First-principles data

Compound; Symmetry; Functional; Result
LaAlIn2O6; R-3; SevenNet-0 (machine-learned potential); unit cell volume (hexagonal axes, Z = 3) 427.2 Å³
Pb2BiTaO6; P4/mmm; r2SCAN; unit cell volume (10 atoms) 152.0 Å³